Computed values

Compound & Symmetry & Method & Remark & Surface energy [J/m2] \\
\hline
Mn2Al2Ge(1 1 -1) surface & C2/m & DFT (r2SCAN) & - & 1.2 \\
AlSiCN(10-10) surface & P3m1 & r2SCAN+rVV10 & may be polar & 3.0 \\